DFT results

Pd₃Sn intermetallic (Pmmn, No. 59) by DFT (PBEsol) => conventional cell volume (Z = 2) 125.4 Å³, volume per atom 15.68 Å³